DFT results

At the r²SCAN+rVV10 level, lithium boron nitride (Li3BN2) in I4/mmm shows a magnetic moment per formula unit of 0.00 μB.

At the LDA level, YMn2Sn2 in I4/mmm (remark: not the ground state) shows a total magnetic moment of 6.44 μB per formula unit.

According to r²SCAN+rVV10, TiGeMoS4 in Pbcm has a magnetic moment of 0.00 μB per formula unit.

At the r²SCAN+rVV10 level, PbCu2HgTe4 in I-42m shows a net magnetic moment of 0.00 μB per formula unit.

According to r²SCAN, Cs3Sr(BO3)2 in P-3m1 has a net moment of 1.00 μB/formula unit.

According to r²SCAN, CePd4Sb12 in Im-3 has a net magnetic moment of 1.55 μB per formula unit.

According to GAM, ScPdCoIn in F-43m (remark: other calculations of this phase find no net moment) has a total magnetic moment of 1.06 μB per formula unit.

At the r²SCAN+U level, orthorhombic perovskite sodium nickel fluoride shows a magnetic moment of 0.00 μB per formula unit.